## Mg-Ru-Ga compound Mg2RuGa6 (P-3m1)
r²SCAN results
spectral extent of optical hyperbolicity: 0.00 eV
average interband contribution to Im(ε) in the 800–2500 nm range: 51

## rhodium gold boride Rh3AuB (R-3m)
r²SCAN results
spectral extent of optical hyperbolicity: 0.00 eV
average interband contribution to Im(ε) in the 800–2500 nm range: 54

## TbRe2SiC (Cmcm)
r²SCAN results
spectral extent of optical hyperbolicity: 0.00 eV
average interband contribution to Im(ε) in the 800–2500 nm range: 41

## Ca2GaN (Cmcm)
r²SCAN results
spectral extent of optical hyperbolicity: 1.13 eV
average interband contribution to Im(ε) in the 800–2500 nm range: 18

## Sc-W compound ScW (P4/nmm)
r²SCAN results
spectral extent of optical hyperbolicity: 0.00 eV
average interband contribution to Im(ε) in the 800–2500 nm range: 41

## YCrIn5 (P4/mmm)
r²SCAN results
spectral extent of optical hyperbolicity: 0.00 eV
average interband contribution to Im(ε) in the 800–2500 nm range: 35

## Zn-Al compound Zn3Al4 (P6/mmm)
r²SCAN results
spectral extent of optical hyperbolicity: 0.00 eV
average interband contribution to Im(ε) in the 800–2500 nm range: 98

## Ti-W compound TiW (P21/m)
r²SCAN results
spectral extent of optical hyperbolicity: 0.00 eV
average interband contribution to Im(ε) in the 800–2500 nm range: 49

## TiTaNb3 (C2/m)
r²SCAN results
spectral extent of optical hyperbolicity: 0.00 eV
average interband contribution to Im(ε) in the 800–2500 nm range: 53

## Cr-Rh-Cu compound CrRh5Cu2 (I4/mmm)
r²SCAN results
spectral extent of optical hyperbolicity: 0.00 eV
average interband contribution to Im(ε) in the 800–2500 nm range: 80

## Sr-Pd-Pt-Bi compound Sr2Pd3PtBi4 (P-4m2)
r²SCAN+rVV10 results
spectral extent of optical hyperbolicity: 0.00 eV
average interband contribution to Im(ε) in the 800–2500 nm range: 35

## Y-Ni-Sn compound YNiSn (P-62m)
r²SCAN results
spectral extent of optical hyperbolicity: 0.00 eV
average interband contribution to Im(ε) in the 800–2500 nm range: 26